SrAuGa (Imm2, orthorhombic)
functional: DFT (r2SCAN)
remark: metallic, and in good metals electrons carry most of the heat
Pugh ratio (K/G): 2.28
longitudinal elastic wave velocity (vl): 3.19 km/s
shear wave velocity: 1.68 km/s
Debye-averaged speed of sound: 1.88 km/s
Debye characteristic temperature: 194 K
minimum lattice thermal conductivity κ_min: 0.44 W/mK